Simulation summary

At the r2SCAN level, Ag2InAlO4 in P-3m1 shows a vibrational entropy (50 K) of 19.2 J/(mol K), a vibrational entropy (100 K) of 56.0 J/(mol K), a vibrational entropy (200 K) of 124.0 J/(mol K), a vibrational entropy (298 K) of 181.6 J/(mol K), a vibrational entropy (600 K) of 304.0 J/(mol K) and a vibrational entropy (1000 K) of 401.6 J/(mol K).

According to r2SCAN+rVV10, cristobalite-like GeSe2 in I-42d has a volume at 300 K of 27.27 Å³/atom, a density at 300 K of 4.68 g/cm³, a static bulk modulus of 21 GPa, a bulk modulus at 0 K of 20 GPa, a bulk modulus at 300 K of 19 GPa and a heat capacity at constant pressure at 300 K of 70.5 J/(mol K). When GeSe2 (amorphous) is measured, the density is 4.16 g/cm³ (293 K). When GeSe2 (phase not stated) is measured, the heat capacity is 71.2 J/(mol K) (298.15 K).

According to r2SCAN, non-crystalline Co52B28Cr20 (remark: a learned potential made the glass) has a vibrational entropy at 300 K of 2.72 k_B per atom and a zero-point energy of 54.9 meV/atom.

At the PBEsol+DMFT level, TiCoSi in P-62m shows an electronic heat capacity coefficient γ of 7.473 mJ/(mol K²).

According to r2SCAN, LaPd4B in P6/mmm has an energy above hull of 0.0 meV/atom, a cohesive energy of 5.09 eV/atom, a states at Fermi level of 0.30 per eV per atom, an unenhanced Sommerfeld coefficient of 4.26 mJ/(mol K²) and a density of 9.62 g/cm³.

At the PBEsol+DMFT level, the (100) facet of HfNbAu in P4/nmm (thickness t = 8.5 Å) shows an electronic heat capacity coefficient γ of 7.989 mJ/(mol K²).

At the PBEsol+DMFT level, RuCu3Al5 in I-4m2 (+2.4% uniaxial strain along [100], other dimensions held) shows an electronic heat capacity coefficient γ of 12.699 mJ/(mol K²).

At the r2SCAN level, Zr2CoGa2 in C2/m shows an energy above hull of 60 meV/atom, a cohesive energy of 4.91 eV/atom, a states at Fermi level of 0.60 per eV per atom, an unenhanced Sommerfeld coefficient of 7.10 mJ/(mol K²) and a density of 7.32 g/cm³.

At the PBEsol+DMFT level, LaVMnP2 in I-4m2 shows an electronic heat capacity coefficient γ of 25.995 mJ/(mol K²).

At the r2SCAN+rVV10 level, BiAlS3 in P21/c shows an isochoric heat capacity (50 K) of 31.0 J/(mol K), an isochoric heat capacity (100 K) of 63.0 J/(mol K), an isochoric heat capacity (200 K) of 98.5 J/(mol K), an isochoric heat capacity (298 K) of 111.5 J/(mol K), an isochoric heat capacity (600 K) of 121.0 J/(mol K) and an isochoric heat capacity (1000 K) of 123.5 J/(mol K).

At the PBEsol+DMFT level, PrRhSi in P4/nmm shows an electronic heat capacity coefficient γ of 5.601 mJ/(mol K²).

At the PET-OMAD-S (machine-learned potential) level, half-Heusler lanthanum platinum bismuthide (LaPtBi) shows a lowest optical phonon at the zone centre (negative if imaginary) of 82.59 cm⁻¹, a mean linear thermal expansion coefficient at 300 K of 13.44 10⁻⁶/K, a mean Grüneisen parameter at 300 K of 2.145, a heat capacity at constant pressure at 300 K of 75.51 J/(mol K) and an entropy at 298.15 K of 146.13 J/(mol K).

At the r2SCAN+rVV10 level, C2H6ClCuSe in P21/c shows a vibrational entropy (50 K) of 28 J/(mol K), a vibrational entropy (100 K) of 73 J/(mol K), a vibrational entropy (200 K) of 143 J/(mol K), a vibrational entropy (298 K) of 194 J/(mol K), a vibrational entropy (600 K) of 305 J/(mol K) and a vibrational entropy (1000 K) of 407 J/(mol K).

According to r2SCAN, quasi-harmonic to first order, at constant pressure, with the electrons' part, if any, YThB5 in P21/c has a heat capacity at constant pressure at 300 K by r2SCAN of 116.2 J/(mol K).

According to r2SCAN, Ba2Sr3Mg3 in Immm has an energy above hull of 70 meV/atom, a cohesive energy of 1.82 eV/atom, a states at Fermi level of 0.74 per eV per atom, an unenhanced Sommerfeld coefficient of 14.00 mJ/(mol K²) and a density of 2.93 g/cm³.

At the PBEsol+DMFT level, Ti2GaGe3 in Amm2 shows an electronic heat capacity coefficient γ of 5.040 mJ/(mol K²).

At the r2SCAN level, Y3PdGa12 in P4/mmm shows an energy above hull of 102 meV/atom, a cohesive energy of 3.60 eV/atom, a states at Fermi level of 0.35 per eV per atom, an unenhanced Sommerfeld coefficient of 13.3 mJ/(mol K²) and a density of 6.82 g/cm³.

At the r2SCAN level, Mg5Pd in P4/mmm shows an energy above hull of 39 meV/atom, a cohesive energy of 2.36 eV/atom, a states at Fermi level of 0.29 per eV per atom, an unenhanced Sommerfeld coefficient of 4.14 mJ/(mol K²) and a density of 3.13 g/cm³.

At the r2SCAN level, Zr3GeN2 in P63/mmc shows an energy above hull of 102 meV/atom, a cohesive energy of 6.58 eV/atom, a states at Fermi level of 0.30 per eV per atom, an unenhanced Sommerfeld coefficient of 4.32 mJ/(mol K²) and a density of 7.14 g/cm³.

At the PBEsol+DMFT level, ZrRhZnIn in F-43m shows an electronic heat capacity coefficient γ of 4.720 mJ/(mol K²).

At the r2SCAN, harmonic level, Zr6Co2N in P21/c shows a vibrational entropy at 298 K by r2SCAN of 281.7 J/(mol K), a highest phonon at Γ without the LO shift by r2SCAN of 499 cm⁻¹, a most imaginary phonon (negative, or 0 if there is none) by r2SCAN of 0 cm⁻¹, a lowest optical phonon at Γ (negative if imaginary) by r2SCAN of 82 cm⁻¹, a mean phonon frequency by r2SCAN of 190 cm⁻¹ and a zero-point energy by r2SCAN of 35.4 meV per atom.

At the r2SCAN+rVV10 level, RbNiP in P4/nmm shows an energy above hull of 25 meV/atom, a cohesive energy of 3.58 eV/atom, a states at Fermi level of 0.67 per eV per atom, an unenhanced Sommerfeld coefficient of 4.77 mJ/(mol K²) and a density of 3.52 g/cm³.

At the PBEsol+DMFT level, NaMoCl6 in R-3 (under uniaxial strain of +3% in the [0001] direction) shows an electronic heat capacity coefficient γ of 51.144 mJ/(mol K²).

According to r2SCAN, Co4Pt5 in I4/mmm has an energy above hull of 38 meV/atom, a cohesive energy of 5.36 eV/atom, a states at Fermi level of 0.60 per eV per atom, an unenhanced Sommerfeld coefficient of 12.69 mJ/(mol K²), a density of 16.42 g/cm³ and a formation energy with spin-orbit coupling of -0.093 eV/atom.